| formula | symmetry | theory | result |
|---|---|---|---|
| Na2CeO3 | C2/m | r2SCAN meta-GGA | volume of the conventional unit cell (Z = 4) 341.5 Å³; volume per atom 14.23 Å³ |
| InGa3Sb4 | No. 215 | PET-MAD-S 1.6 (machine-learned potential) | unit cell volume 243.5 Å³; number of formula units Z 1 |
| Ba3SrTaNbSe9 | No. 156 | MACE-MPA-0 (machine-learned potential) | unit cell volume (Z = 1) 478.3 Å³ |
| Cu6GaAlF12 | No. 166 | DFT (PBEsol) | cell volume V (hexagonal axes) 828.4 Å³; number of formula units Z 3 |